DFT results

We ran DFT-LDA on NaCl-type sodium bromide and found that its mean electron effective mass is 0.29 m_e.

When C₁₃H₁₇ClN₂O₃S (space group P-1, No. 2) is calculated with r2SCAN+rVV10, the mean electron effective mass is 16.00 m_e.